First-principles data

formula; symmetry; system; functional; remark; result
Sc5Si3 on Si(001), with segregated S; -; -; r2SCAN; -; interface energy 0.36 J/m²
WPtRu; P4/nmm; -; r2SCAN; -; "density 17.84 g/cm³; mean distance to the nearest neighbour 2.664 Å; lattice constant a 2.721 Å; lattice constant c 12.07 Å; mean distance from the Ru site to its 12 nearest neighbours 2.713 Å"
LaY2Mg; P4/mmm; -; r2SCAN; -; "wavelength (dip in reflectance) 660 nm; reflectance (dip in reflectance) 53 %"
Zr2CoCuGe2; I-42d; (103) surface, no spin; r2SCAN; -; surface energy 2.17 J/m²
CuAsCl; R-3m, No. 166; -; r²SCAN+rVV10; -; formation energy -0.46 eV per atom
Ca3Ag2F8; P2/m; -; r2SCAN; -; electron effective mass 1.10 electron masses
a-O60La20Al20; -; vacancy on the Al site, mean over sites; HSE06; "this method missed its lab check; a learned potential made the glass; only 3 of 6 sites gave a value"; "vertical level above valence band (charge -3 to -2) 0.31 eV; vertical level below conduction band (charge -3 to -2) 4.95 eV"
Tm5Sb3; Pnma, No. 62; -; r²SCAN+rVV10; -; resistivity times mean free path along worst axis 55.4 ×10⁻¹⁶ Ω m²
MnFe2Ge3; Cmmm, No. 65; -; PBEsol; -; "density of states within about 0.2 eV of the Fermi level 0.632 states/eV per atom; spin polarisation near the Fermi level -49.88 %; shear modulus (Hill average) 88.93 GPa; Young's modulus (Hill average) 226.0 GPa; largest spin moment on one atom 1.858 μB; Poisson's ratio (Hill average) 0.271"
Fe2Ga3N5; I-4m2, No. 119; -; r2SCAN; -; "shear modulus 88 GPa; Young's modulus 228 GPa"
Fe13Zr2O20; I-4; -; r2SCAN; -; "shear modulus 56 GPa; Young's modulus 152 GPa"
TlCaF3; R3c, No. 161; -; a learned potential, harmonic, on a structure that the potential relaxed and DFT didn't; -; "lowest optical phonon at Γ (negative if imaginary) by a learned potential -6 cm⁻¹; highest phonon at Γ without the LO shift by a learned potential 455 cm⁻¹; lowest phonon among the waves that double the cell (negative if imaginary) by a learned potential 24 cm⁻¹; top of the phonon spectrum by a learned potential 486 cm⁻¹"